With HSE06 with spin–orbit coupling, we obtain for Cd4Te3Se [Pmm2, orthorhombic] a undoped carriers of each sign (600 K) of 1.3e+14 per cm³ and a undoped carriers of each sign (900 K) of 1.2e+16 per cm³.
With HSE06 with spin–orbit coupling, we obtain for TaIrSi [Pnma, orthorhombic] a undoped carriers of each sign (300 K) of 6e+20 per cm³, a undoped carriers of each sign (600 K) of 6.8e+20 per cm³ and a undoped carriers of each sign (900 K) of 7.9e+20 per cm³.